Q: What does r²SCAN shifted to the HSE06 gap give for In₂LiAsO₆ (No. 146)?
A: The direct optical absorption onset E_onset at 1 μm⁻¹ is 4.33 eV, the calculated offset of the absorption onset above the band gap is 0.58 eV, the direct optical absorption onset E_onset at 10 μm⁻¹ is 4.98 eV, the direct absorption coefficient at 589 nm is 0.00 per μm and the ideal solar conversion efficiency of a 0.5 micron thick PV cell without phonon-assisted absorption is 0.1 %.

Task: estimate the r2SCAN result for LuNi2Ge2 (I4/mmm).
Answer: principal EFG component V_zz at the Lu site -3.23 ×10²¹ V/m², asymmetry parameter of the electric field gradient at Lu 0.00, Lu NQCC (absolute value) 273 MHz, highest Lu NQR frequency 58.5 MHz, principal EFG component V_zz at the Ni site 0.79 ×10²¹ V/m² and asymmetry parameter of the electric field gradient at Ni 0.00

Q: What does r2SCAN give for melilite-type MnSr₂Ge₂OS₆?
A: The minimum Ge–O interatomic distance is 1.84 Å, the minimum Ge–S interatomic distance is 2.15 Å, the minimum Mn–S interatomic distance is 2.39 Å and the minimum Sr–O interatomic distance is 2.83 Å.

Task: estimate the r²SCAN+rVV10 result for Mo₂RuTe₄ (No. 1).
Answer: B_0 46 GPa

Q: What does r²SCAN+rVV10 give for R-3m LaCuO2(01-12) on Fm-3m SrF2(110)?
A: The interface separation energy is 0.56 J/m², the shortest interatomic distance across the interface is 2.44 Å and the interfacial dipole is 0.90 eV.

Q: What does r2SCAN give for WTaTi₂ (No. 74)?
A: The worst-axis ρ_0λ is 14.6 ×10⁻¹⁶ Ω m² and the transport spin polarization is 10 %.

Task: estimate the r²SCAN+U+rVV10 result for KPbFe2Br8 (C2/m).
Answer: minimum Fe–Br interatomic distance 2.36 Å, minimum Pb–Br interatomic distance 2.99 Å and minimum K–Br interatomic distance 3.30 Å

Q: What does r2SCAN give for Al₃PdSr (No. 63)?
A: The worst-axis ρ_0λ is 24.6 ×10⁻¹⁶ Ω m².